Calculated properties

formula & symmetry & functional & result \\
\hline
La3Ru & Pnma & r2SCAN meta-GGA & Bader volume averaged over La sites 31.0 Å³; Bader volume averaged over Ru sites 31.5 Å³ \\
La3NiPt2Sn3 & #189 & r2SCAN meta-GGA & Bader volume averaged over La sites 21.4 Å³; Bader volume averaged over Ni sites 16.6 Å³; Bader volume averaged over Pt sites 27.4 Å³; Bader volume averaged over Sn sites 25.0 Å³ \\
Zr2Ta3Ge4 & P21/c & r2SCAN meta-GGA & Bader volume averaged over Zr sites 15.0 Å³; Bader volume averaged over Ta sites 16.0 Å³; Bader volume averaged over Ge sites 19.7 Å³ \\
Cu2NiSbS4 & #121 & r2SCAN meta-GGA & Bader volume averaged over Cu sites 13.6 Å³; Bader volume averaged over Ni sites 12.8 Å³; Bader volume averaged over Sb sites 21.4 Å³; Bader volume averaged over S sites 23.1 Å³ \\
Ba3IrIn & #14 & r2SCAN meta-GGA & Bader volume averaged over Ba sites 35.7 Å³; Bader volume averaged over Ir sites 33.9 Å³; Bader volume averaged over In sites 55.9 Å³ \\
Zr5Ge2Te & #140 & r2SCAN meta-GGA & Bader volume averaged over Zr sites 17.6 Å³; Bader volume averaged over Ge sites 22.9 Å³; Bader volume averaged over Te sites 30.3 Å³ \\
Sr3Pt4As4 & #47 & r2SCAN meta-GGA & Bader volume averaged over Sr sites 17.8 Å³; Bader volume averaged over Pt sites 24.4 Å³; Bader volume averaged over As sites 21.6 Å³ \\
Y4ZnGe3 & #25 & r2SCAN meta-GGA & Bader volume averaged over Y sites 17.4 Å³; Bader volume averaged over Zn sites 26.3 Å³; Bader volume averaged over Ge sites 29.5 Å³ \\
Fe2RhAl3 & #123 & r2SCAN meta-GGA & Bader volume averaged over Fe sites 17.6 Å³; Bader volume averaged over Rh sites 21.7 Å³; Bader volume averaged over Al sites 6.7 Å³ \\
PdGa2 & Cmce & r2SCAN meta-GGA & Bader volume averaged over Pd sites 19.3 Å³; Bader volume averaged over Ga sites 15.5 Å³ \\
VNi3Pt & #8 & r2SCAN meta-GGA & Bader volume averaged over V sites 9.0 Å³; Bader volume averaged over Ni sites 11.0 Å³; Bader volume averaged over Pt sites 17.4 Å³ \\
Ca4MgF10 & #87 & r2SCAN meta-GGA & Bader volume averaged over Ca sites 11.1 Å³; Bader volume averaged over Mg sites 5.2 Å³; Bader volume averaged over F sites 14.1 Å³ \\